Calculated properties

Compound  Space group  Theory  Remark  Highest zone-center phonon [cm-1]
Fe3GaAl2 intermetallic  P4/mmm  r2SCAN meta-GGA  doubtful: it relaxed to a cell whose proportions differ from the given one's by over 8%; without LO-TO splitting  370